Simulation summary

In4LaSr3 (space group P4/mmm, no. 123); DFT (r2SCAN); E_hull 26 meV/atom; cohesive energy 2.93 eV atom⁻¹; density of states at the Fermi level 0.54 per eV per atom; γ_bare 10.16 mJ/(mol K²); D_calc 5.45 g/cm3
Ni7Ge (space group Fm-3m, no. 225); DFT (r2SCAN); E_hull 21 meV/atom; cohesive energy 4.66 eV atom⁻¹; density of states at the Fermi level 0.85 per eV per atom; γ_bare 16.00 mJ/(mol K²); D_calc 9.28 g/cm3
MnTlNa2I6 (space group R3, no. 146); r²SCAN+U+rVV10; E_hull 79 meV/atom; density of states at the Fermi level 0.12 per eV per atom; γ_bare 2.8 mJ/(mol K²); D_calc 4.84 g/cm3; SOC-corrected formation energy -0.895 eV atom⁻¹
ThMn12-type Co12Y; DFT (r2SCAN); E_hull 14 meV/atom; cohesive energy 4.72 eV atom⁻¹; density of states at the Fermi level 0.79 per eV per atom; γ_bare 24.1 mJ/(mol K²); D_calc 8.42 g/cm3
CuRhRuSi (space group F-43m, no. 216); DFT (r2SCAN); E_hull 77 meV/atom; cohesive energy 5.47 eV atom⁻¹; density of states at the Fermi level 1.01 per eV per atom; γ_bare 9.52 mJ/(mol K²); D_calc 9.87 g/cm3
Au2Y3La2 (space group C2/m, no. 12); DFT (r2SCAN); E_hull 35 meV/atom; cohesive energy 4.42 eV atom⁻¹; density of states at the Fermi level 0.93 per eV per atom; γ_bare 15.33 mJ/(mol K²); D_calc 7.47 g/cm3; SOC-corrected formation energy -0.583 eV atom⁻¹
TiNbGaC (space group P63mc); DFT (r2SCAN); E_hull 0.0 meV/atom; cohesive energy 6.15 eV atom⁻¹; density of states at the Fermi level 0.28 per eV per atom; γ_bare 2.64 mJ/(mol K²); D_calc 6.61 g/cm3
SrCaCuAs2 (space group Cmc21); DFT (r2SCAN); E_hull 92 meV/atom; cohesive energy 3.70 eV atom⁻¹; density of states at the Fermi level 0.56 per eV per atom; γ_bare 6.65 mJ/(mol K²); D_calc 4.65 g/cm3
ZnLaSb (space group P3m1, no. 156); r²SCAN+rVV10; E_hull 123 meV/atom; cohesive energy 3.81 eV atom⁻¹; density of states at the Fermi level 0.02 per eV per atom; γ_bare 0.18 mJ/(mol K²); D_calc 6.89 g/cm3; SOC-corrected formation energy -0.909 eV atom⁻¹
RhRuY3 (space group P2_1/c, no. 14); DFT (r2SCAN); E_hull 63 meV/atom; cohesive energy 5.31 eV atom⁻¹; density of states at the Fermi level 0.62 per eV per atom; γ_bare 7.35 mJ/(mol K²); D_calc 6.74 g/cm3
Y3FeNi8 (space group R-3m); DFT (r2SCAN); E_hull 48 meV/atom; cohesive energy 4.80 eV atom⁻¹; density of states at the Fermi level 0.87 per eV per atom; γ_bare 24.6 mJ/(mol K²); D_calc 7.63 g/cm3
Ga2Ni3Y (space group P6/mmm, no. 191); DFT (r2SCAN); E_hull 14 meV/atom; cohesive energy 4.51 eV atom⁻¹; density of states at the Fermi level 0.47 per eV per atom; γ_bare 6.72 mJ/(mol K²); D_calc 7.63 g/cm3